DFT results

Q: What does r2SCAN give for a boron interstitial defect (B_i) in Y8Rh3Pd21 (space group P-6m2)?
A: The B binding energy (one added atom) is 2.04 eV, the ΔV_rel(B_i) is 6.8 Å3 and the net spin moment change of the simulation cell after inserting one boron atom is 3.11 μ_B.